{"compound": "tetragonal LaZnPO", "space_group": "P4/nmm, No. 129", "method": "hybrid DFT (HSE06)", "total spin moment [μB per formula unit]": 0.00}
{"compound": "monoclinic USb2O6", "space_group": "C2/m, No. 12", "method": "r2SCAN+D4", "magnetic moment [μB/formula unit]": 0.00}
{"compound": "tetragonal DyRuSi3", "space_group": "I4mm, No. 107", "method": "LDA+U", "remark": "another spin order may be lower", "magnetic moment per formula unit [μB]": 5.01}
{"compound": "orthorhombic Sr2YO3", "space_group": "Immm, No. 71", "method": "DFT (r2SCAN)", "total magnetic moment [μB per formula unit]": 0.00}